With PET-MAD-S 1.6 (machine-learned potential), we obtain for Ba2CuP2 (Cmc21) a unit cell volume (20 atoms) of 582.4 Å³.
Calculations on CaZn2La (Fm-3m) with PET-OMAD-S (machine-learned potential) yield a cell volume (16 atoms) of 389.6 Å³ and a volume per atom of 24.35 Å³.
Calculations on AuInSe2 (Pccm) with r2SCAN+rVV10 yield a unit cell volume (Z = 2) of 214.6 Å³.
Calculations on zinc-blende indium phosphide (F-43m) with GGA-PBEsol yield a volume of the conventional unit cell of 203.1 Å³, a number of formula units Z of 4 and a volume per atom of 25.39 Å³.
Calculations on Hf2H4Se3S (Cm) with rVV10 yield a unit cell volume of 412.3 Å³, a number of atoms in the cell of 20 and a volume per atom of 20.61 Å³.
With GGA-PBE, we obtain for Zr3Mn8Al (P3m1) a unit cell volume (Z = 1) of 165.0 Å³.
With r2SCAN+D3(BJ), we obtain for BiSbTe2Cl2 (Pm) a cell volume of 193.6 Å³, a number of formula units Z of 1 and a volume per atom of 32.26 Å³.
With r2SCAN+rVV10, we obtain for TlPaBr6 (C2/m) a volume of the conventional unit cell (16 atoms) of 585.6 Å³.
With PET-OMat-S (machine-learned potential), we obtain for MgV2O4 (R3m) (remark: not the ground state) a unit cell volume (hexagonal axes, Z = 6) of 471.8 Å³ and a volume per atom of 11.23 Å³.
Calculations on SnICl (Pmn21) with r2SCAN+rVV10 yield a volume of the conventional unit cell of 190.3 Å³, a number of formula units Z of 2 and a volume per atom of 31.72 Å³.
Calculations on rhombohedral KNbO3 (R3m) with LDA yield a unit cell volume (hexagonal axes, 15 atoms) of 186.4 Å³.
Calculations on CaLaAgSe3 (P21/m) with PET-MAD-S 1.6 (machine-learned potential) yield a volume of the unit cell (12 atoms) of 323.7 Å³ and a volume per atom of 26.98 Å³.
Calculations on fergusonite yttrium tantalate (C2/c) with HSE06 yield a cell volume V (Z = 4) of 293.3 Å³ and a volume per atom of 12.22 Å³.
With revPBE+D3, we obtain for tetragonal tungsten disilicide (I4/mmm) a unit-cell volume (6 atoms) of 78.00 Å³.
With r²SCAN, we obtain for LaRhGa (P-62m) a cell volume V (Z = 3) of 187.2 Å³ and a volume per atom of 20.80 Å³.
With r2SCAN+rVV10, we obtain for defect chalcopyrite HgIn2Te4 (I-4) a unit cell volume of 492.0 Å³ and a number of atoms in the cell of 14.